Simulation summary

Calculations on MnCoSn4 in I422 with r2SCAN meta-GGA yield an energy above the hull (EAH) of 126 meV/atom, a cohesion energy of 3.44 eV atom⁻¹, a total DOS at the Fermi energy of 0.26 per eV per atom, a γ_bare of 3.60 mJ/(mol K²), a density of 8.38 g cm⁻³ and a spin-orbit-corrected formation energy per atom of 0.063 eV atom⁻¹.